Simulation summary

- CoMnS2 (R-3m): r2SCAN mass per unit volume 4.63 g/cm3, E_coh 4.15 eV per atom
- D022 NbAl₃: PET-OMAD-S (machine-learned potential) G_VRH 85.34 GPa, polycrystalline Young's modulus (Hill) 205.1 GPa, C11 211.2 GPa, C12 104.9 GPa, C13 35.81 GPa, C33 256.2 GPa
- InAlN2 (P3m1), -1% biaxial strain in the (0001) plane: PBE softest optical mode frequency at q = 0 (negative if unstable) 141.8 cm-1
- CsRbS (P4/nmm): r2SCAN magnetic moment per atom 0.00 μ_B/atom
- ZrN (P6₃/mmc): PBEsol mass per unit volume 7.415 g/cm3, average nearest-neighbor distance 2.277 Å, unit-cell parameter a 3.163 Å, lattice parameter c 5.438 Å, average distance from the Zr site to its 6 nearest neighbors 2.277 Å; vs experiment: ZrN (Fm-3m): density 7.32 g/cm³ (theoretical density)
- LiScF4 (I41/a): r2SCAN formation energy per atom -3.90 eV per atom
- Cs₅Pb₂F₉ (R32): HSE06 theoretical Eg^dir 4.98 eV
- Bi4SSe5, sheet: PBE (remark: doubtful) reciprocal of the direction-averaged inverse hole effective mass 1.447 m0